First-principles data

As$_2$P$_3$Se$_9$ (#14)
functional: a photodiode's simulation (drift-diffusion, with HSE06's gap and AMSET on r2SCAN's bands)
bandwidth-efficiency product: 0.00 GHz

MgB$_2$C$_2$ (#58)
functional: a photodiode's simulation (drift-diffusion, with HSE06's gap and AMSET on r2SCAN's bands)
bandwidth-efficiency product: 0.00 GHz
quantum efficiency at 670 nm: 0.00 %